[r2SCAN with HSE06 band edges] ZrMg6O8 in Fm-3m, Mg-on-Zr antisite (MgZr) (remark: further charges may be stable; The perfect crystal gains by a distortion that a defect or a carrier set off in another calculation, so it is probably unstable at 0 K, and these numbers are for the undistorted form): double acceptor level (-/2-) above Ev = 2.32 eV, double acceptor level (-/2-) below Ec = 3.89 eV